r²SCAN+rVV10 gives CuThON (space group R3m) a net magnetic moment μ of 0.00 Bohr magnetons per atom.

GGA-PBEsol gives PbIn2Zr2O4 (space group P-3m1) a calculated VBM–CBM gap of 0.00 eV.

r2SCAN meta-GGA gives VSeBr (space group Pmmn) a ΔHf of -1.03 eV per atom.

GFN1-xTB (tight binding) predicts that SiC7 (space group P-43m) has a maximum phonon frequency at Γ (simulation cell) of 1225 cm-1 and a ΔH_mix from the Fd-3m end members Si and C of 593.8 meV per atom.